Simulation summary

1. TiW4 in I4/m: r2SCAN+SOC cell volume 158.4 Å³, number of atoms in the cell 10